Within r²SCAN+rVV10, InTe(111) (Fm-3m) on top of Bi2Te2Se(0001) (R-3m), coincidence cell 2 is found to have a shortest distance across of 3.20 Å and an interface dipole of -0.173 eV.

InGa5As5Sb [P3m1] was studied in GFN1-xTB (tight binding) (remark: without LO-TO splitting), where its highest zone-center phonon frequency equals 256 cm-1.

Within r2SCAN, CaSrGe [Pnma] is found to have an elastic constant (C44) of 27.5 GPa, an elastic constant (C55) of 22.5 GPa and an elastic constant (C66) of 31.0 GPa.

Y3Au3Bi4 [I-43d] was studied in r2SCAN, where its density equals 10.87 g/cm³, its energy above competing phases equals 4 meV/atom and its cohesive energy equals 3.92 eV/atom.

Within r2SCAN, SnSrRb2O4 [I-4] is found to have a nearest neighbours (Sn–O) of 1.97 Å, a nearest neighbours (Sr–O) of 2.37 Å and a nearest neighbours (Rb–O) of 2.79 Å.

Within LDA, KSbS2 [P-3m1] is found to have an elastic Debye temperature of 293.3 K.

AgInTe2 (silver indium ditelluride) [Pca21] was studied in B1WC, where its median energy of the optical transitions equals 3.715 eV.

Within r²SCAN+rVV10, Cs2GeO2 [P-1] is found to have a mean Bader basin volume (Cs) of 34.5 Å³, a mean Bader basin volume (Ge) of 23.7 Å³ and a mean Bader basin volume (O) of 16.5 Å³.

Within r2SCAN, Y2MgAl2 [P4/mbm] is found to have a shear modulus of 37.0 GPa, a Young's modulus of 92.3 GPa, a Poisson ratio of 0.25, a density of 3.47 g/cm³, a hydrostatic bulk modulus of 60.7 GPa and a universal anisotropy index of 2.0.

PdSe2S2 [P-1] was studied in r2SCAN, where its interband ε2 (0.5 eV) equals 45, its interband ε2 (0.75 eV) equals 44, its interband ε2 (1 eV) equals 24, its interband ε2 (1.25 eV) equals 14, its interband ε2 (1.5 eV) equals 13 and its interband ε2 (2 eV) equals 8.6.

Within HSE06 + SOC, n-type conduction in Zn2MgO3 [Cc] is found to have a Seebeck coefficient at 600 K (doping 1e+18 per cm³) of -429 μV/K, a Seebeck coefficient at 600 K (doping 1e+19 per cm³) of -236 μV/K and a Seebeck coefficient at 600 K (doping 1e+20 per cm³) of -83 μV/K.

Cu3MgSr2Sb4 [P-4m2] was studied in r2SCAN, where its formation energy equals -0.58 eV/atom.

CdZnPtRh [Pmmm] (lattice fixed to that of RhPtZnIn) was studied in r²SCAN+D3(BJ)-ATM (remark: doubtful), where its mean Fermi velocity equals 5.871 10⁵ m/s.

Zr6MoBi2 [P-62m] was studied in r2SCAN, where its interband ε2 (3 eV) equals 16 and its interband ε2 (5 eV) equals 11.

Within HSE06, RhY5Te4 [I4/mmm] is found to have a calculated band gap of 0.00 eV.

Within N12-SX, a (110)-oriented ScNaCs2H6 surface [Fm-3m] (6.3 Å thick film) is found to have a calculated band gap of 4.03 eV.

Within r2SCAN, Y2CoSi3 [Fmmm] is found to have an electrons per atom (filled shells, Y 4d) of 2.1, a band centre from the Fermi level (filled shells, Y 4d) of -2.51 eV, an electrons per atom (filled shells, Co 3d) of 8.1, a band centre from the Fermi level (filled shells, Co 3d) of -1.35 eV, an electrons per atom (filled shells, Si 3p) of 3.0 and a band centre from the Fermi level (filled shells, Si 3p) of -3.28 eV.

Within BEEF-vdW, stannite CZGeSe (+5.4% shear, axes [001] and [100]) is found to have a lowest optical phonon at the zone centre (negative if imaginary) of 57.16 cm⁻¹.

BaTa2O6 (barium metatantalate) [Pbam] was studied in r2SCAN, where its bulk modulus equals 137 GPa.

WHfS2Se2 [P3m1] was studied in LAK (remark: doubtful: it includes the strain energy of another functional's geometry), where its formation energy equals -0.98 eV/atom.

Within r²SCAN+DMFT at 600 K with a fixed double counting, CoFe6Si [P4/mmm] is found to have a daylight transmittance of a metal's 10 nm film by DMFT of 19 %, a paramagnet's gap in DMFT's optics of 0.0 eV, a weight of the conductivity under 0.5 eV by DMFT, as a share of the bands' of 68 %, an absorption coefficient at 5000 nm by DMFT of 30.8 per μm, a reflectance at 5000 nm by DMFT of 85 % and a solar absorptance of a flat surface by DMFT of 33.9 %.

Cs2S5 [P212121] was studied in r²SCAN+rVV10, where its calculated least direct gap equals 1.92 eV.

Cd4MgS2Te3 [R3m] was studied in HSE06, where its calculated band gap equals 0.97 eV.

C8H12ClN3O3S [P21] was studied in HSE06, where its calculated band gap equals 3.99 eV.

Within r2SCAN, Al2CuCo3Zr2 [P3m1] is found to have a nearest neighbours (Co–Co) of 2.41 Å, a nearest neighbours (Co–Al) of 2.50 Å, a nearest neighbours (Cu–Al) of 2.52 Å and a nearest neighbours (Zr–Co) of 2.66 Å.

A phosphorus substitutional on silicon (P_Si) in GeSi2O6 [C2/c] was studied in HSE06, where its transition level above valence band (+1/-1) equals 5.14 eV and its transition level below conduction band (+1/-1) equals 1.49 eV.

Within r2SCAN, GaHfRu2 [Fm-3m] is found to have a nearest neighbours (Ru–Ga) of 2.70 Å and a nearest neighbours (Ru–Hf) of 2.70 Å.

Ga3VZr4 [I4/mcm] was studied in r2SCAN, where its field gradient Vzz (Zr) equals -3.19 ×10²¹ V/m², its field gradient's asymmetry (Zr) equals 0.95, its quadrupole coupling size (Zr) equals 13.6 MHz, its highest NQR line (Zr) equals 3.62 MHz, its field gradient Vzz (V) equals -4.25 ×10²¹ V/m² and its field gradient's asymmetry (V) equals 0.09.

Within r²SCAN shifted to the HSE06 gap, ThRb4O4 [C2/m] is found to have a calculated onset above band gap of 0.38 eV, an onset of direct absorption at 10 per μm of 3.50 eV, a direct absorption at 589 nm of 0.00 per μm and an efficiency of an ideal solar cell 0.5 μm thick by direct absorption of 7.9 %.

Cd2HgMg2S5 [R3m] was studied in optB86b-vdW (remark: doubtful: it includes the strain energy of another functional's geometry), where its formation energy equals -0.94 eV/atom.

AuKCsAs [Ama2] (lattice fixed to that of RbKAuAs) was studied in PET-MAD-S 1.6 (machine-learned potential), where its lowest optical phonon at the zone centre (negative if imaginary) equals 47.80 cm⁻¹.

Within r2SCAN, a neutral Ga vacancy in MgZrGa2 [P4/mmm] (32-atom cell, from the pure elements) is found to have a formation energy of 1.57 eV.